Calculated properties

monoclinic ZnNa₂Ge₂S₆ [Cc, #9] | PBEsol | conventional cell volume (Z = 4) 1008 Å³ | volume per atom 22.91 Å³
rhombohedral Mo₃Ti [R3̄m, #166] | PBE | conventional cell volume (hexagonal axes, Z = 3) 190.3 Å³
hexagonal SrLiSb [P6₃/mmc, #194] | HSE06 | conventional cell volume (6 atoms) 168.2 Å³ | volume per atom 28.03 Å³
GeOSe [P4/nmm] | r2SCAN | conventional cell volume 120.5 Å³ | number of atoms in the cell 6 | volume per atom 20.08 Å³